Simulation summary

We ran PBEsol+DMFT on GdCo2Ge2 (I4/mmm) (on the lattice of NpCo2Ge2) and found that its coefficient of the T-linear term in the electronic heat capacity is 8.925 mJ/(mol K²).
When TaNbInC (P-3m1) is calculated with PBEsol+DMFT, the coefficient of the T-linear term in the electronic heat capacity is 4.180 mJ/(mol K²).